Computed values

| compound | space group | system | functional | result |
|---|---|---|---|---|
| C<sub>13</sub>H<sub>10</sub>O<sub>4</sub>S<sub>2</sub> | #11 | - | r2SCAN+rVV10 | volume 10.2 Å³ per atom |
| Y<sub>2</sub>Rh<sub>5</sub>Sb<sub>2</sub> | #123 | - | r2SCAN meta-GGA | electrons per atom (filled shells, Y 4d) 2.0; band centre from the Fermi level (filled shells, Y 4d) -2.48 eV; electrons per atom (filled shells, Rh 4d) 8.4; band centre from the Fermi level (filled shells, Rh 4d) -2.24 eV; electrons per atom (filled shells, Sb 5s) 1.4; band centre from the Fermi level (filled shells, Sb 5s) -10.70 eV |
| Cr<sub>3</sub>B<sub>4</sub> | #71 | - | r2SCAN meta-GGA | states at the Fermi level 0.44 per eV per atom |
| ScO<sub>2</sub> | #12 | S<sub>O</sub>, atomic position 4i: 0.4, 0, 0.55 | r2SCAN with HSE06 band edges | transition level above valence band (+2/0) 1.50 eV; transition level below conduction band (+2/0) 3.82 eV |
| Cs3MnH5 | I4/mcm | - | r2SCAN meta-GGA | highest phonon frequency 1378 cm-1; mean phonon frequency 420 cm-1; Debye temperature of the mean phonon frequency 805 K; widest phonon gap 626 cm-1; zero point energy 78.1 meV/atom; isochoric specific heat at 298 K 0.350 J/(g K) |
| GaMo<sub>4</sub>Te<sub>4</sub>S<sub>4</sub> | #216 | - | r2SCAN meta-GGA | quadrupole coupling size (Mo) 1.71 MHz; highest NQR line (Mo) 0.483 MHz; field gradient Vzz (Te) 15.7 ×10²¹ V/m²; field gradient's asymmetry (Te) 0.06; field gradient Vzz (S) -5.37 ×10²¹ V/m²; field gradient's asymmetry (S) 0.18 |
| LiMnFeF6 | P321 | - | r2SCAN+U | electron density of states mass 33 m_e; effective density of conduction states at 300 K 4.8e+21 per cm³; distance to the next conduction band of its spin 0.00 eV; distance to the conduction bottom of the other spin 3.16 eV; hole mass 10 m_e; hole density of states mass 6.4 m_e |
| SrFeRhSi<sub>2</sub> | #119 | - | r2SCAN meta-GGA | magnetic moment 0.00 μB per atom |